monoclinic Mn₂TbSmO₆ (P2₁/m) was studied in r2SCAN+U+rVV10, where its cell volume (20 atoms) equals 230.2 Å³ and its volume per atom equals 11.51 Å³.

hexagonal RnF₂ (P6₃/mmc) was studied in HSE06+D3, where its volume of the unit cell (Z = 2) equals 157.4 Å³.

monoclinic Cd₃Sn₃SeS₂Te₃ (Cm) was studied in rVV10, where its unit-cell volume (24 atoms) equals 668.7 Å³.

triclinic SnNa₄O₄ (P1̄) was studied in r2SCAN+rVV10, where its volume of the conventional unit cell equals 263.5 Å³, its number of formula units Z equals 2 and its volume per atom equals 14.64 Å³.

Within DFT-HSE06, monoclinic HgCd₂Zn₂MgTe₆ (Cm) is found to have a unit cell volume (24 atoms) of 789.1 Å³.

Within SevenNet-0 (machine-learned potential), tetragonal PtCo₂Ir (I4̄m2) is found to have a conventional cell volume of 104.6 Å³, a number of formula units Z of 2 and a volume per atom of 13.07 Å³.

Within DFT-PBE, hexagonal Sn₃NiNa₂ (P6₃/mmc) is found to have a cell volume of 590.2 Å³ and a number of formula units Z of 4.

Fe2Pt3Pd7 (C2/m) was studied in EAM (force field), where its volume of the unit cell (24 atoms) equals 338.2 Å³ and its volume per atom equals 14.09 Å³.

Within vdW-DF3-opt2, monoclinic Pb₃P₂O₈ is found to have a volume of the unit cell (Z = 4) of 725.4 Å³ and a volume per atom of 13.95 Å³.

orthorhombic HgCdSTe (Pmm2) was studied in PET-MAD-S 1.6 (machine-learned potential), where its volume of the unit cell equals 241.5 Å³ and its number of formula units Z equals 2.

Within GFN1-xTB (tight binding), trigonal InGa₃N₄ (P3m1) is found to have a unit cell volume of 111.4 Å³ and a number of formula units Z of 1.

Hf4Cr2In5 (P2/m) was studied in DFT-r2SCAN, where its volume of the unit cell equals 229.4 Å³ and its number of formula units Z equals 1.

tetragonal Ga₃CuSr (I4mm) was studied in DFT-HSE06, where its cell volume equals 200.1 Å³, its number of formula units Z equals 2 and its volume per atom equals 20.01 Å³.

cubic GeS (Fm3̄m) was studied in DFT-PBE, where its volume of the unit cell (8 atoms) equals 160.5 Å³.

Within DFT (LDA), KCsLiVTe4 (I-4) is found to have a cell volume of 561.3 Å³ and a number of atoms in the cell of 16.

Within DFT-r2SCAN, Li2Mn3N3 (Pmmn) is found to have a volume of the conventional unit cell of 184.2 Å³, a number of atoms in the cell of 16 and a volume per atom of 11.51 Å³.

tetragonal Ru₃MnV₂ (P4/mmm) was studied in WC (remark: not the ground state), where its conventional cell volume (6 atoms) equals 79.58 Å³.

Within MS-B86bl, orthorhombic WHfB₂ (Amm2) is found to have a cell volume V (Z = 2) of 90.71 Å³.

trigonal Hg₂MoP₂S₂ (P3m1) was studied in r2SCAN+rVV10, where its unit-cell volume equals 147.5 Å³, its number of formula units Z equals 1 and its volume per atom equals 21.07 Å³.

Ga3AlN4 (P-43m) was studied in GFN1-xTB (tight binding), where its volume of the unit cell (8 atoms) equals 102.0 Å³ and its volume per atom equals 12.75 Å³.

Within DFT-r2SCAN, hexagonal Nb₃ScB₈ (P6/mmm) is found to have a unit-cell volume of 112.6 Å³ and a number of atoms in the cell of 12.

Cu2CdPbSe4 (P4mm) was studied in rev-vdW-DF2, where its cell volume (Z = 1) equals 192.5 Å³.

Ca3Y4S8 (R-3m) was studied in DFT-r2SCAN, where its cell volume (hexagonal axes) equals 1050 Å³ and its number of formula units Z equals 3.

LiLaSe2 (R-3m) was studied in sX-LDA, where its volume of the unit cell (hexagonal axes, 12 atoms) equals 294.9 Å³ and its volume per atom equals 24.57 Å³.